| crystal | method | work of separation [J/m²] | shortest nearest-neighbour distance across the interface [angstrom] | dipole-induced potential shift at the interface [eV] |
|---|---|---|---|---|
| MgIn$_{2}$S$_{4}$(100)/HgF$_{2}$(100) | r2SCAN+rVV10 | 1.96 | 1.88 | -0.15 |
| NaBr(100)/La$_{2}$O$_{2}$Te(103), fit 2 | r2SCAN+rVV10 | 0.520 | 2.35 | -0.172 |